DFT results

1. Ba₄Sr₈Ca (R3̄m): DFT (r2SCAN) d_NN(Ba–Sr) 4.09 Å, d_NN(Sr–Ca) 4.09 Å, first-neighbor distance r(Sr–Sr) 4.20 Å
2. Sr2Zn2Ga (C2/m): DFT (r2SCAN) first-neighbor distance r(Zn–Zn) 2.57 Å, d_NN(Zn–Ga) 2.64 Å, d_NN(Sr–Zn) 3.20 Å
3. C₉H₁₈B₁₀ (P1̄): r2SCAN+rVV10 d_NN(C–H) 1.08 Å, d_NN(H–B) 1.18 Å, first-neighbor distance r(C–C) 1.35 Å
4. C6H10Cl2N2O (P-1): r2SCAN+rVV10 d_NN(H–O) 0.99 Å, d_NN(H–N) 1.03 Å, d_NN(C–H) 1.08 Å, d_NN(C–O) 1.35 Å, first-neighbor distance r(C–C) 1.38 Å, d_NN(H–Cl) 2.01 Å
5. Tl3Bi2ScTe6 (C2/m): r2SCAN+rVV10 d_NN(Sc–Te) 2.97 Å, d_NN(Bi–Te) 3.13 Å, d_NN(Tl–Te) 3.36 Å
6. Mg3Pt3In (R-3m): DFT (r2SCAN) d_NN(Mg–Pt) 2.74 Å, d_NN(Pt–In) 2.74 Å
7. C₁₂H₈FeMoN₂O₄ (P2₁/m): r2SCAN+rVV10 d_NN(H–C) 1.08 Å, d_NN(N–C) 1.33 Å, first-neighbor distance r(C–C) 1.36 Å, d_NN(Mo–O) 1.72 Å, d_NN(Fe–O) 1.95 Å
8. CaTaF₇ (P2₁/m): DFT (r2SCAN) d_NN(Ta–F) 1.91 Å, d_NN(Ca–F) 2.31 Å
9. MoNiP₂ (P6₃/mmc): DFT (r2SCAN) d_NN(Ni–P) 2.29 Å, d_NN(Mo–P) 2.46 Å
10. C₂₄H₁₂F₈I₂N₆O₂ (P1̄): r2SCAN+rVV10 d_NN(C–I) 2.11 Å
11. Ca2MgAgN (P4/mmm): DFT (r2SCAN) d_NN(Mg–N) 2.12 Å, d_NN(Ca–N) 2.46 Å, d_NN(Ca–Ag) 3.24 Å
12. Ca₄PS₂ (Cmcm): r2SCAN+rVV10 d_NN(Ca–S) 2.75 Å, d_NN(Ca–P) 2.88 Å
13. MgTe (F-43m): r2SCAN+rVV10 d_NN(Mg–Te) 2.79 Å
14. Mg2Zn3SeS4 (I-4m2): DFT (r2SCAN) d_NN(Zn–S) 2.35 Å, d_NN(Mg–S) 2.44 Å, d_NN(Mg–Se) 2.53 Å
15. SrAg2Sn2 (P4/nmm): DFT (r2SCAN) d_NN(Ag–Sn) 2.70 Å, d_NN(Sr–Sn) 3.55 Å
16. RhBiSb (P2₁/c): DFT (r2SCAN) d_NN(Rh–Sb) 2.57 Å, d_NN(Rh–Bi) 2.78 Å
17. Sc₃GeC (Pm3̄m): DFT (r2SCAN) d_NN(Sc–C) 2.22 Å, d_NN(Sc–Ge) 3.13 Å
18. Ca3Au2Al9 (Immm): DFT (r2SCAN) d_NN(Au–Al) 2.60 Å, first-neighbor distance r(Al–Al) 2.67 Å, d_NN(Ca–Al) 3.14 Å
19. orange HgI₂ (P4₂/nmc): r2SCAN+rVV10 d_NN(Hg–I) 2.82 Å
20. Y2BiP (R-3m): r2SCAN+rVV10 d_NN(Y–P) 2.87 Å, d_NN(Y–Bi) 3.11 Å
21. Tl2Ca3Cl8 (C2/m): r2SCAN+rVV10 d_NN(Ca–Cl) 2.69 Å, d_NN(Tl–Cl) 3.10 Å
22. Ag3RuO3F3 (R3): DFT (r2SCAN) d_NN(Ru–O) 1.80 Å, d_NN(Ru–F) 2.06 Å, d_NN(Ag–O) 2.25 Å, d_NN(Ag–F) 2.34 Å
23. Y₂Pd₃P (Fmmm): DFT (r2SCAN) d_NN(Pd–P) 2.34 Å, d_NN(Y–Pd) 3.01 Å
24. quaternary Heusler MnFeCoGa (F-43m): DFT (r2SCAN) d_NN(Fe–Ga) 2.51 Å, d_NN(Mn–Co) 2.51 Å, d_NN(Mn–Fe) 2.51 Å
25. C₂₈H₃₄CdN₆O₁₀ (P1̄): r2SCAN+rVV10 d_NN(H–O) 0.98 Å, d_NN(N–H) 1.03 Å, d_NN(H–C) 1.08 Å, d_NN(C–O) 1.22 Å, d_NN(N–C) 1.33 Å, first-neighbor distance r(C–C) 1.38 Å
26. Sr₅Co (Pnma): DFT (r2SCAN) d_NN(Sr–Co) 3.19 Å
27. AcRhAsN (P4/nmm): DFT (r2SCAN) d_NN(As–N) 1.90 Å, d_NN(Rh–As) 2.44 Å, d_NN(Ac–N) 2.52 Å
28. Cm₃AsSe₂ (Immm): r2SCAN+rVV10 shortest Cm–As bond length 2.89 Å, shortest Cm–Se bond length 2.93 Å
29. RbCuO₂ (Cmcm): DFT (r2SCAN) d_NN(Cu–O) 1.82 Å, d_NN(Rb–O) 2.81 Å
30. Ca₂Ag₃Ge (Fmmm): DFT (r2SCAN) d_NN(Ag–Ge) 2.59 Å, d_NN(Ca–Ag) 3.21 Å
31. Ba₃Zn₂In₃ (Cmcm): DFT (r2SCAN) d_NN(Zn–In) 2.80 Å, d_NN(Ba–In) 3.48 Å, d_NN(Ba–Zn) 3.48 Å
32. CuMg14ZnO16 (Pmmm): r2SCAN+U d_NN(Cu–O) 2.02 Å, d_NN(Mg–O) 2.03 Å, d_NN(Zn–O) 2.10 Å